According to DFT (r2SCAN), tetragonal La<sub>2</sub>PtO<sub>2</sub> (space group #139) has an electric field gradient V<sub>zz</sub> at La of 6.16 ×10²¹ V/m², an asymmetry parameter of the electric field gradient at La of 0.00, a magnitude of the La quadrupole coupling constant of 30.7 MHz, a highest NQR transition frequency for La of 6.58 MHz, an electric field gradient V<sub>zz</sub> at O of 0.78 ×10²¹ V/m² and an asymmetry parameter of the electric field gradient at O of 0.00. According to r²SCAN+rVV10, rhombohedral K<sub>5</sub>AgBi<sub>2</sub> (space group #166) has an electric field gradient V<sub>zz</sub> at Ag of -19.2 ×10²¹ V/m², an asymmetry parameter of the electric field gradient at Ag of 0.00, an electric field gradient V<sub>zz</sub> at Bi of 21.3 ×10²¹ V/m², an asymmetry parameter of the electric field gradient at Bi of 0.00, a magnitude of the Bi quadrupole coupling constant of 217 MHz and a highest NQR transition frequency for Bi of 36.2 MHz. At the r²SCAN+rVV10 level, monoclinic Sr<sub>2</sub>CeThP<sub>4</sub> (space group #10) shows an electric field gradient V<sub>zz</sub> at Th of 10.3 ×10²¹ V/m², an asymmetry parameter of the electric field gradient at Th of 0.05, a magnitude of the Th quadrupole coupling constant of 774 MHz and a highest NQR transition frequency for Th of 232 MHz. At the r²SCAN+U+rVV10 level, monoclinic Cs<sub>3</sub>TlV<sub>2</sub>Cl<sub>9</sub> (space group #12) shows an electric field gradient V<sub>zz</sub> at Tl of -4.47 ×10²¹ V/m², an asymmetry parameter of the electric field gradient at Tl of 0.15, an electric field gradient V<sub>zz</sub> at V of -3.72 ×10²¹ V/m², an asymmetry parameter of the electric field gradient at V of 0.13, a magnitude of the V quadrupole coupling constant of 4.68 MHz and a highest NQR transition frequency for V of 1.00 MHz. According to DFT (r2SCAN), tetragonal Zr<sub>2</sub>FeZn (space group #123) has an electric field gradient V<sub>zz</sub> at Zn of 0.00 ×10²¹ V/m². According to DFT (r2SCAN), Li2ZnRhF8 (space group Cmmm) has an electric field gradient V<sub>zz</sub> at Li of 0.073 ×10²¹ V/m², an asymmetry parameter of the electric field gradient at Li of 0.26, a magnitude of the Li quadrupole coupling constant of 0.071 MHz, a highest NQR transition frequency for Li of 0.036 MHz, an electric field gradient V<sub>zz</sub> at Zn of -10.4 ×10²¹ V/m² and an asymmetry parameter of the electric field gradient at Zn of 0.49. At the r²SCAN+rVV10 level, monoclinic HgZr<sub>2</sub>I<sub>4</sub> (space group #12) shows an electric field gradient V<sub>zz</sub> at Zr of -2.35 ×10²¹ V/m², an asymmetry parameter of the electric field gradient at Zr of 0.19, a magnitude of the Zr quadrupole coupling constant of 10.0 MHz and a highest NQR transition frequency for Zr of 2.98 MHz. At the DFT (r2SCAN) level, ZrTi2Ga5 (space group I4/mmm) shows an electric field gradient V<sub>zz</sub> at Zr of 0.63 ×10²¹ V/m², an asymmetry parameter of the electric field gradient at Zr of 0.00, a magnitude of the Zr quadrupole coupling constant of 2.67 MHz, a highest NQR transition frequency for Zr of 0.801 MHz, an electric field gradient V<sub>zz</sub> at Ti of 2.96 ×10²¹ V/m² and an asymmetry parameter of the electric field gradient at Ti of 0.00. According to DFT (r2SCAN), CaLa2Co9 (space group R-3m) has an electric field gradient V<sub>zz</sub> at Ca of 3.72 ×10²¹ V/m², an asymmetry parameter of the electric field gradient at Ca of 0.00, a magnitude of the Ca quadrupole coupling constant of 3.67 MHz, a highest NQR transition frequency for Ca of 0.787 MHz, an electric field gradient V<sub>zz</sub> at La of -7.57 ×10²¹ V/m² and an asymmetry parameter of the electric field gradient at La of 0.00. According to DFT (r2SCAN), cubic La<sub>6</sub>Sb<sub>4</sub>O<sub>12</sub>Se<sub>3</sub> (space group #227) has an electric field gradient V<sub>zz</sub> at La of 15.9 ×10²¹ V/m², an asymmetry parameter of the electric field gradient at La of 0.78, a magnitude of the La quadrupole coupling constant of 79.1 MHz, a highest NQR transition frequency for La of 15.9 MHz, an electric field gradient V<sub>zz</sub> at Sb of -34.0 ×10²¹ V/m² and an asymmetry parameter of the electric field gradient at Sb of 0.00. At the r²SCAN+rVV10 level, monoclinic Ba<sub>2</sub>ZrS<sub>4</sub> (space group #11) shows an electric field gradient V<sub>zz</sub> at Zr of 4.74 ×10²¹ V/m², an asymmetry parameter of the electric field gradient at Zr of 0.26, a magnitude of the Zr quadrupole coupling constant of 20.2 MHz and a highest NQR transition frequency for Zr of 5.97 MHz. At the r²SCAN+U level, monoclinic Ca<sub>2</sub>NiPtO<sub>6</sub> (space group #12) shows an electric field gradient V<sub>zz</sub> at Ca of -2.84 ×10²¹ V/m², an asymmetry parameter of the electric field gradient at Ca of 0.49, a magnitude of the Ca quadrupole coupling constant of 2.80 MHz, a highest NQR transition frequency for Ca of 0.585 MHz, an electric field gradient V<sub>zz</sub> at Ni of 0.94 ×10²¹ V/m² and an asymmetry parameter of the electric field gradient at Ni of 0.31. At the r²SCAN+U level, monoclinic cesium plutonyl chloride (space group #12) shows an electric field gradient V<sub>zz</sub> at Cs of -2.59 ×10²¹ V/m², an asymmetry parameter of the electric field gradient at Cs of 0.32, a magnitude of the Cs quadrupole coupling constant of 0.215 MHz, a highest NQR transition frequency for Cs of 0.046 MHz, an electric field gradient V<sub>zz</sub> at O of 2.97 ×10²¹ V/m² and an asymmetry parameter of the electric field gradient at O of 0.07. According to DFT (r2SCAN), orthorhombic CrFeAs<sub>2</sub> (space group #58) has an electric field gradient V<sub>zz</sub> at As of 7.75 ×10²¹ V/m², an asymmetry parameter of the electric field gradient at As of 0.43, a magnitude of the As quadrupole coupling constant of 58.3 MHz and a highest NQR transition frequency for As of 30.0 MHz. According to DFT (r2SCAN), orthorhombic Hf<sub>2</sub>ZrCo<sub>3</sub> (space group #65) has an electric field gradient V<sub>zz</sub> at Zr of 0.32 ×10²¹ V/m², an asymmetry parameter of the electric field gradient at Zr of 0.07, a magnitude of the Zr quadrupole coupling constant of 1.35 MHz and a highest NQR transition frequency for Zr of 0.405 MHz. According to DFT (r2SCAN), La4AuIn (space group P21/m) has an electric field gradient V<sub>zz</sub> at In of -2.24 ×10²¹ V/m², an asymmetry parameter of the electric field gradient at In of 0.18, a magnitude of the In quadrupole coupling constant of 41.8 MHz and a highest NQR transition frequency for In of 6.95 MHz. According to DFT (r2SCAN), orthorhombic Ba<sub>2</sub>Mg<sub>2</sub>B<sub>2</sub>TeO<sub>10</sub> (space group #64) has an electric field gradient V<sub>zz</sub> at Te of 25.7 ×10²¹ V/m² and an asymmetry parameter of the electric field gradient at Te of 0.04. At the DFT (r2SCAN) level, MgPd8Zn2 (space group C2/m) shows an electric field gradient V<sub>zz</sub> at Mg of -0.31 ×10²¹ V/m², an asymmetry parameter of the electric field gradient at Mg of 0.65, a magnitude of the Mg quadrupole coupling constant of 1.47 MHz, a highest NQR transition frequency for Mg of 0.412 MHz, an electric field gradient V<sub>zz</sub> at Zn of -1.65 ×10²¹ V/m² and an asymmetry parameter of the electric field gradient at Zn of 0.11. According to DFT (r2SCAN), Ba2GeO4 (space group P21/c) has an electric field gradient V<sub>zz</sub> at Ge of 2.69 ×10²¹ V/m², an asymmetry parameter of the electric field gradient at Ge of 0.54, a magnitude of the Ge quadrupole coupling constant of 12.7 MHz and a highest NQR transition frequency for Ge of 2.07 MHz. At the r²SCAN+U level, Cs2U2O5F2 (space group C2/m) shows an electric field gradient V<sub>zz</sub> at Cs of 2.46 ×10²¹ V/m², an asymmetry parameter of the electric field gradient at Cs of 0.32, a magnitude of the Cs quadrupole coupling constant of 0.204 MHz, a highest NQR transition frequency for Cs of 0.043 MHz, an electric field gradient V<sub>zz</sub> at F of 3.32 ×10²¹ V/m² and an asymmetry parameter of the electric field gradient at F of 0.22. At the DFT (r2SCAN) level, monoclinic BaAcBS<sub>4</sub> (space group #11) shows an electric field gradient V<sub>zz</sub> at Ba of 6.48 ×10²¹ V/m², an asymmetry parameter of the electric field gradient at Ba of 0.38, a magnitude of the Ba quadrupole coupling constant of 37.0 MHz, a highest NQR transition frequency for Ba of 18.9 MHz, an electric field gradient V<sub>zz</sub> at Ac of -18.7 ×10²¹ V/m² and an asymmetry parameter of the electric field gradient at Ac of 0.54. At the DFT (r2SCAN) level, hexagonal PuOs<sub>3</sub>B<sub>2</sub> (space group #191) shows an electric field gradient V<sub>zz</sub> at B of 0.02 ×10²¹ V/m². At the DFT (r2SCAN) level, Ti2GeO6 (space group Ibam) shows an electric field gradient V<sub>zz</sub> at Ti of -1.36 ×10²¹ V/m², an asymmetry parameter of the electric field gradient at Ti of 0.88, a magnitude of the Ti quadrupole coupling constant of 8.15 MHz, a highest NQR transition frequency for Ti of 1.60 MHz, an electric field gradient V<sub>zz</sub> at Ge of 0.42 ×10²¹ V/m² and an asymmetry parameter of the electric field gradient at Ge of 0.62. At the DFT (r2SCAN) level, trigonal RbNaBiF<sub>6</sub> (space group #163) shows an electric field gradient V<sub>zz</sub> at F of 11.2 ×10²¹ V/m² and an asymmetry parameter of the electric field gradient at F of 0.06.